Simulation summary

| crystal | space group | experiment | theory | remark | result |
|---|---|---|---|---|---|
| strontium dibromide (SrBr<sub>2</sub>) | Pnma | - | r2SCAN+rVV10 | - | highest lattice vibrational frequency 184 1/cm; highest zone-center longitudinal optical phonon frequency 184 1/cm; mean vibrational frequency 101 1/cm; first-moment Debye temperature 193 K; widest phononic band gap 0 1/cm; ZPE 18.7 meV atom⁻¹ |
| CaHf(BO3)2 | R-3 | - | r2SCAN | - | highest lattice vibrational frequency 1398 1/cm; highest zone-center longitudinal optical phonon frequency 1398 1/cm; mean vibrational frequency 517 1/cm; first-moment Debye temperature 991 K; widest phononic band gap 240 1/cm; ZPE 96.1 meV atom⁻¹ |
| tribarium tungstate (Ba<sub>3</sub>WO<sub>6</sub>) | R-3 | - | r2SCAN | - | highest lattice vibrational frequency 769 1/cm; mean vibrational frequency 278 1/cm; first-moment Debye temperature 533 K; widest phononic band gap 110 1/cm; ZPE 51.7 meV atom⁻¹; constant-volume specific heat capacity at 298 K 0.300 J/g·K |
| boron subphosphide (B<sub>6</sub>P) | R-3m | Debye temperature 1160 K (boron carbide type, from elastic constants, sound velocities) | r2SCAN | - | highest lattice vibrational frequency 1067 1/cm; mean vibrational frequency 688 1/cm; first-moment Debye temperature 1319 K; widest phononic band gap 29 1/cm; ZPE 127.9 meV atom⁻¹; constant-volume specific heat capacity at 298 K 0.830 J/g·K |
| CaNi3(P2O7)2 | P21/c | - | r2SCAN+U | - | highest lattice vibrational frequency 1232 1/cm; highest zone-center longitudinal optical phonon frequency 1232 1/cm; mean vibrational frequency 494 1/cm; first-moment Debye temperature 947 K; widest phononic band gap 169 1/cm; ZPE 91.8 meV atom⁻¹ |
| IGZO (ZnInGaO<sub>4</sub>) | R3m | - | r2SCAN | - | highest lattice vibrational frequency 672 1/cm; highest zone-center longitudinal optical phonon frequency 664 1/cm; mean vibrational frequency 345 1/cm; first-moment Debye temperature 662 K; widest phononic band gap 0 1/cm; ZPE 64.2 meV atom⁻¹ |
| NaBS<sub>2</sub>O<sub>8</sub> | P2/c | - | r2SCAN | - | highest lattice vibrational frequency 1422 1/cm; highest zone-center longitudinal optical phonon frequency 1422 1/cm; mean vibrational frequency 563 1/cm; first-moment Debye temperature 1080 K; widest phononic band gap 125 1/cm; ZPE 104.7 meV atom⁻¹ |
| MnBi<sub>6</sub>Te<sub>10</sub> | R-3m | - | r2SCAN+rVV10 | may be too low, without LO-TO splitting | highest lattice vibrational frequency 156 1/cm |
| MgMnAsO6 | P-31c | - | r2SCAN+U | may be too low, without LO-TO splitting | highest lattice vibrational frequency 713 1/cm |
| half-Heusler GaLiSi | - | - | r2SCAN | - | highest lattice vibrational frequency 401 1/cm; highest zone-center longitudinal optical phonon frequency 349 1/cm; mean vibrational frequency 256 1/cm; first-moment Debye temperature 491 K; widest phononic band gap 45 1/cm; ZPE 47.6 meV atom⁻¹ |
| ordered Ga<sub>0.75</sub>Al<sub>0.25</sub>P | I-42m | - | r2SCAN | - | highest lattice vibrational frequency 463 1/cm; highest zone-center longitudinal optical phonon frequency 463 1/cm; mean vibrational frequency 266 1/cm; first-moment Debye temperature 510 K; widest phononic band gap 36 1/cm; ZPE 49.4 meV atom⁻¹ |
| NiK<sub>2</sub>As<sub>2</sub> | Cmcm | - | r2SCAN+rVV10 | - | highest lattice vibrational frequency 337 1/cm; highest zone-center longitudinal optical phonon frequency 337 1/cm; mean vibrational frequency 136 1/cm; first-moment Debye temperature 261 K; widest phononic band gap 24 1/cm; ZPE 25.3 meV atom⁻¹ |
| Pt<sub>5</sub>Mn | Cmmm | - | r2SCAN | - | highest lattice vibrational frequency 223 1/cm; mean vibrational frequency 133 1/cm; first-moment Debye temperature 255 K; widest phononic band gap 0 1/cm; ZPE 24.7 meV atom⁻¹; constant-volume specific heat capacity at 298 K 0.140 J/g·K |
| Rb2MnS2 | Ibam | - | r2SCAN+rVV10 | - | highest lattice vibrational frequency 318 1/cm; highest zone-center longitudinal optical phonon frequency 318 1/cm; mean vibrational frequency 144 1/cm; first-moment Debye temperature 277 K; widest phononic band gap 73 1/cm; ZPE 26.9 meV atom⁻¹ |
| ThAgRbSe<sub>3</sub> | Cmcm | - | r2SCAN+rVV10 | - | highest lattice vibrational frequency 204 1/cm; highest zone-center longitudinal optical phonon frequency 204 1/cm; mean vibrational frequency 111 1/cm; first-moment Debye temperature 212 K; widest phononic band gap 13 1/cm; ZPE 20.6 meV atom⁻¹ |
| MgEr<sub>2</sub>Se<sub>4</sub> | Fd-3m | - | r2SCAN+rVV10 | - | highest lattice vibrational frequency 291 1/cm; highest zone-center longitudinal optical phonon frequency 291 1/cm; mean vibrational frequency 143 1/cm; first-moment Debye temperature 275 K; widest phononic band gap 32 1/cm; ZPE 26.6 meV atom⁻¹ |